First-principles data

Within PET-OMat-S (machine-learned potential), Rb2GeClBr5 in I4mm is found to have a unit-cell volume (18 atoms) of 620.4 Å³ and a volume per atom of 34.47 Å³.
Within PET-MAD-S 1.6 (machine-learned potential), MgCdZn2O4 in Amm2 is found to have a unit cell volume of 214.4 Å³ and a number of atoms in the cell of 16.
Within DFT (r2SCAN), Mg2TiH6 in P-3m1 is found to have a volume of the conventional unit cell of 78.84 Å³ and a number of formula units Z of 1.
Within PET-OMat-S (machine-learned potential), CoPt3 in P4/nmm is found to have a conventional cell volume (Z = 2) of 116.0 Å³.
Within r²SCAN+rVV10, Cu2CrTe4 in P-42m is found to have a volume of the unit cell of 184.5 Å³, a number of atoms in the cell of 7 and a volume per atom of 26.36 Å³.
RbKLuYO4 in Pmma was studied in DFT (r2SCAN), where its unit-cell volume equals 258.1 Å³, its number of atoms in the cell equals 16 and its volume per atom equals 16.13 Å³.
Within DFT-PBEsol, TaNb2Si4Ge2 in P1 is found to have a unit cell volume of 133.6 Å³ and a number of formula units Z of 1.
Within DFT-PBEsol, MnTe in P6_3/mmc is found to have a unit cell volume (Z = 2) of 84.52 Å³.
LiNbO3 in C2/m was studied in DFT-PBE, where its unit cell volume equals 251.5 Å³, its number of atoms in the cell equals 20 and its volume per atom equals 12.57 Å³.
K2NiBr4 in I4/mmm was studied in r²SCAN+rVV10, where its unit cell volume (Z = 2) equals 409.8 Å³.
Within DFT-PBEsol, Au2C3I in R-3m is found to have a unit-cell volume (hexagonal axes) of 566.6 Å³ and a number of atoms in the cell of 36.
Ta6HgAu in P4/mmm was studied in DFT (r2SCAN), where its unit cell volume equals 290.6 Å³ and its number of formula units Z equals 2.
LaYIn6 in P-6m2 was studied in DFT (r2SCAN), where its volume of the unit cell (Z = 1) equals 207.4 Å³.
Mg3Hg3Se5Te in P3m1 was studied in DFT-PBEsol, where its conventional cell volume (12 atoms) equals 341.0 Å³ and its volume per atom equals 28.42 Å³.
CoIr3Be3 in R-3 was studied in DFT (r2SCAN), where its unit-cell volume (hexagonal axes) equals 459.9 Å³ and its number of atoms in the cell equals 42.
Within DFT-PBEsol, TlGaAs2 in P4/mmm is found to have a volume of the unit cell (Z = 1) of 85.88 Å³.
Within rVV10, C10H4Br2N4S4 in P2_1/c is found to have a unit-cell volume of 717.4 Å³ and a number of formula units Z of 2.
Ti3AuN in Pm-3m was studied in r²SCAN+rVV10, where its unit cell volume equals 69.20 Å³ and its number of formula units Z equals 1.
Within DFT-PBEsol, SrCaN4 in C2 is found to have a unit cell volume of 163.9 Å³ and a number of formula units Z of 2.
ordered In0.75Ga0.25As in P-4m2 was studied in DFT (r2SCAN), where its unit cell volume (8 atoms) equals 215.9 Å³.
CaGa4O7 in C2/c was studied in MACE-MPA-0 (machine-learned potential), where its cell volume (48 atoms) equals 675.2 Å³.
4H-ZnS was studied in SevenNet-l3i5 (machine-learned potential), where its conventional cell volume equals 162.0 Å³, its number of formula units Z equals 4 and its volume per atom equals 20.25 Å³.
Within r²SCAN+U, AlTi2O5 in Cmcm is found to have a unit cell volume of 349.1 Å³ and a number of formula units Z of 4.
Ni4GeSi in P4mm was studied in DFT (r2SCAN), where its unit cell volume equals 70.04 Å³ and its number of formula units Z equals 1.